{"compound": "radium gadolinium manganese oxide (Ra₄GdMn₃O₁₂)", "space_group": "R-3m", "method": "r2SCAN+U", "energy above hull [meV/atom]": 6, "states at Fermi level [per eV per atom]": 0.51, "unenhanced Sommerfeld coefficient [mJ/(mol K²)]": 24.0, "density [g/cm³]": 8.07, "formation energy with spin-orbit coupling [eV/atom]": -2.628}
{"compound": "vanadium molybdenum gallium carbide (VMoGaC)", "space_group": "P6₃mc", "method": "r2SCAN meta-GGA", "energy above hull [meV/atom]": 32, "cohesive energy [eV/atom]": 5.56, "states at Fermi level [per eV per atom]": 0.43, "unenhanced Sommerfeld coefficient [mJ/(mol K²)]": 4.08, "density [g/cm³]": 7.59}
{"compound": "Ca3Ga2Si", "space_group": "Pnma", "method": "r2SCAN meta-GGA", "energy above hull [meV/atom]": 82, "cohesive energy [eV/atom]": 3.26, "states at Fermi level [per eV per atom]": 0.61, "unenhanced Sommerfeld coefficient [mJ/(mol K²)]": 8.58, "density [g/cm³]": 3.08}
{"compound": "hafnium zirconium carbide (HfZrC)", "space_group": "C2/m", "method": "r2SCAN meta-GGA", "energy above hull [meV/atom]": 41, "cohesive energy [eV/atom]": 7.28, "states at Fermi level [per eV per atom]": 0.58, "unenhanced Sommerfeld coefficient [mJ/(mol K²)]": 4.11, "density [g/cm³]": 9.27, "formation energy with spin-orbit coupling [eV/atom]": -0.725}